Calculated properties

Calculations on Be$_{2}$LiGaSe$_{4}$ (No. 121) with MACE-MPA-0+D3(BJ) (machine-learned potential) yield a cell volume V (Z = 2) of 312.2 Å³. With DFT-PBEsol, we obtain for rock salt rubidium bromide (No. 225) a unit cell volume of 320.3 Å³ and a number of formula units Z of 4. With DFT-r2SCAN, we obtain for K$_{3}$AgF$_{4}$ (No. 221) a cell volume (Z = 1) of 140.6 Å³ and a volume per atom of 17.58 Å³. Calculations on Nb$_{4}$InC$_{2}$O (No. 187) with DFT-PBEsol yield a unit cell volume of 107.3 Å³ and a number of formula units Z of 1. Calculations on PtCu$_{6}$ (No. 12) with DFT-PBE yield a unit cell volume of 176.6 Å³, a number of formula units Z of 2 and a volume per atom of 12.62 Å³. Calculations on HfV$_{4}$W (No. 216) with DFT-HSE06 yield a cell volume V (24 atoms) of 356.0 Å³ and a volume per atom of 14.84 Å³. With DFT-r2SCAN, we obtain for MoTcRh$_{2}$ (No. 139) a cell volume (Z = 2) of 113.4 Å³. With DFT-r2SCAN, we obtain for AuSb (No. 62) (remark: doubtful) a unit-cell volume of 185.1 Å³ and a number of formula units Z of 4. Calculations on MoGeSi (Fdd2) with GAM yield a cell volume (Z = 8) of 324.4 Å³. Calculations on CuAgBr2 (P-4m2) with DFT (LDA) yield a conventional cell volume of 95.74 Å³, a number of formula units Z of 1 and a volume per atom of 23.93 Å³. With r2SCAN+U+rVV10, we obtain for Li$_{2}$VBr$_{4}$ (No. 65) a unit cell volume (Z = 2) of 317.8 Å³. With BEEF-vdW, we obtain for ZrMoCN (No. 174) a conventional cell volume (12 atoms) of 147.8 Å³ and a volume per atom of 12.31 Å³.